Q: What does HSE06 give for ZnMgCd4Se5Te (Cm) ((001) in-plane biaxial strain of -2%)?
A: The lowest optical phonon frequency at Γ (imaginary shown as negative) is 34.59 1/cm.

Task: estimate the r²SCAN result for ordered SrRu2GeAs0.5P0.5 (Amm2).
Answer: lowest optical phonon frequency at Γ (imaginary shown as negative) 107.6 1/cm

Q: What does r²SCAN+D3(BJ) give for LuHBrI (P63mc)?
A: The lowest optical phonon frequency at Γ (imaginary shown as negative) is 14.13 1/cm.

Q: What does GFN1-xTB (tight binding) give for 3R-MoSSe (R3m) (at 4 GPa) (remark: doubtful: it relaxed to a cell whose proportions differ from the given one's by over 8%)?
A: The lowest optical phonon frequency at Γ (imaginary shown as negative) is 178.6 1/cm.

Task: estimate the LDA result for a sheet of SnSe (+1.5% biaxial strain in its plane).
Answer: lowest optical phonon frequency at Γ (imaginary shown as negative) 36.29 1/cm

Task: estimate the GGA-PBEsol result for Sr2TiRuO6 (I4/m).
Answer: lowest optical phonon frequency at Γ (imaginary shown as negative) 21.17 1/cm

Q: What does HSE06 give for rock-salt CdO (-1.6% uniaxial strain parallel to [001])?
A: The lowest optical phonon frequency at Γ (imaginary shown as negative) is 230.3 1/cm.

Task: estimate the GGA-PBEsol result for GaMn (P213) (under 15 GPa).
Answer: lowest optical phonon frequency at Γ (imaginary shown as negative) 103.5 1/cm